VFeSe2 (space group No. 115); r2SCAN+rVV10 (remark: metallic, and in good metals electrons carry most of the heat); bulk/shear modulus ratio 1.52; speed of sound (longitudinal) 3.24 km/s; transverse wave speed c_T 1.92 km/s; average sound velocity 2.12 km/s; T_D 230 K; theoretical minimum κ_L 0.52 W m-1 K-1